Calculated properties

Crystal & Space group & Case & Theory & Result \\
\hline
monoclinic Sn$_{2}$In$_{6}$Zn & C2/m & - & r2SCAN & lightness in the CIE L*a*b* color space 96; CIELAB red-green coordinate a* 0.00; b* 0.00; CIELAB chroma C* 0.00 \\
tetragonal Pt$_{2}$MnHf & P4/mmm & - & PBEsol & c$_{12}$ 168.0 GPa; c$_{13}$ 161.5 GPa; c$_{33}$ 376.9 GPa; c$_{44}$ 128.8 GPa; maximum local spin moment 2.927 μ_B; magnetocrystalline anisotropy energy (MAE, easy axis positive) 0.458 meV/atom \\
triclinic C$_{15}$H$_{12}$N$_{2}$OS & P$\bar{1}$ & - & r²SCAN+rVV10 & ΔE$_{f}$ 0.0 eV atom⁻¹ \\
tetragonal Ir$_{3}$MnZr$_{2}$Si$_{4}$ & P$\bar{4}$m2 & - & r2SCAN & zz component of the Zr electric-field-gradient tensor in its principal axis system 5.73 ×10²¹ V/m²; (V$_{xx}$ − V$_{yy}$)/V$_{zz}$ at the Zr site 0.07; unsigned quadrupole coupling constant (QCC) of Zr 24.4 MHz; highest ν$_{NQR}$(Zr) 7.31 MHz \\
tetragonal GaRh$_{2}$CaGe & I4mm & - & r2SCAN & R at λ = 450 nm 47 %; R at λ = 550 nm 50 %; R at λ = 633 nm 52 %; R at λ = 650 nm 52 % \\
tetragonal SnZn$_{4}$Au$_{4}$ & I4/m & - & r2SCAN & orbital-resolved DOS at E$_{F}$ for Au 5d (eV⁻¹ per Au atom) 0.075; orbital-resolved DOS at E$_{F}$ for Zn 3d (eV⁻¹ per Zn atom) 0.007; orbital-resolved DOS at E$_{F}$ for Sn 5s (eV⁻¹ per Sn atom) 0.064; orbital-resolved DOS at E$_{F}$ for Sn 5p (eV⁻¹ per Sn atom) 0.48 \\
rhombohedral BiNa$_{2}$RbI$_{6}$ & R3 & - & r²SCAN+rVV10 & number of 4p electrons per rubidium atom in filled states 6.0; occupied Rb 4p band centre relative to the VBM -9.74 eV; number of 6s electrons per bismuth atom in filled states 2.0; occupied Bi 6s band centre relative to the VBM -9.92 eV; number of 6p electrons per bismuth atom in filled states 2.3; number of 5p electrons per iodine atom in filled states 5.5 \\
rhombohedral ordered Sn$_{0.75}$Ge$_{0.25}$Te & R3m & - & HSE06+SOC & intrinsic electrical conductivity divided by the relaxation time at 300 K 0.025 ×10¹⁸ per Ω m s; intrinsic electrical conductivity divided by the relaxation time at 600 K 0.39 ×10¹⁸ per Ω m s; intrinsic electrical conductivity divided by the relaxation time at 900 K 1.6 ×10¹⁸ per Ω m s \\
monoclinic Ga$_{2}$ZnMg$_{6}$ & C2/m & - & r2SCAN & average Bader charge of Mg 1.22 e; average Bader charge of Zn -1.52 e; average Bader charge of Ga -2.69 e \\
CaBiS2F & P4/nmm & - & r²SCAN+rVV10 & average electron effective mass 0.20 m_0 \\
YCrO4 & P21/c & - & r²SCAN+U & effective density of states at the valence band edge at 300 K 3.3e+20 per cm³; spacing between the uppermost valence band and the next one of like spin 0.00 eV; energy separation between the spin-up and spin-down valence-band maxima 1.88 eV \\
tetragonal Rh$_{4}$LuB$_{4}$ & P4$_{2}$/nmc & - & r2SCAN & electronic DOS at the Fermi energy 0.44 per eV per atom \\
MgZn5S6 & C222 & -3% uniaxial strain along [001] & PBEsol & mean atomic volume 20 Å³ per atom \\
tetragonal Co$_{2}$MgSi & P4/mmm & - & r2SCAN & B$_{0}$ 142 GPa \\
monoclinic AlAu$_{2}$Cu$_{6}$ & C2/m & - & r2SCAN & Drude plasma frequency 7.14 eV; √⟨v_F²⟩ 9.96 ×10⁵ m/s; ρ$_{0λ}$ product 10.0 ×10⁻¹⁶ Ω m²; smallest intraband plasma frequency 6.58 eV; largest principal value of ω$_{p}$ 7.52 eV; ρλ product along the best axis 8.82 ×10⁻¹⁶ Ω m² \\
orthorhombic Ga$_{2}$SrSe$_{4}$ & Cccm & for T = 300 K & r²SCAN+rVV10 & single-grain lattice thermal conductivity κ$_{l}$ (a axis, 100 nm grain) 2.9 W m-1 K-1; intragrain lattice thermal conductivity along b for a grain size of 100 nm 1.5 W m-1 K-1; κ$_{L}$ along c in a single 100 nm grain 1.3 W m-1 K-1 \\